CsNaLiBr₃ (Cmcm) by r2SCAN+rVV10 => nearest neighbours (Li–Br) 2.49 Å, nearest neighbours (Na–Br) 2.86 Å, nearest neighbours (Cs–Br) 3.62 Å
Y2Au4Zn5 (Fmmm) by r2SCAN => nearest neighbours (Au–Zn) 2.59 Å, nearest neighbours (Zn–Zn) 2.62 Å, nearest neighbours (Y–Au) 3.03 Å
Ca3Al2As4 (Pnnm) by r2SCAN => nearest neighbours (Al–As) 2.45 Å, nearest neighbours (Ca–As) 2.91 Å
LiEuAs2O7 (P1) by r2SCAN => nearest neighbours (As–O) 1.65 Å, nearest neighbours (Li–O) 2.07 Å, nearest neighbours (Eu–O) 2.22 Å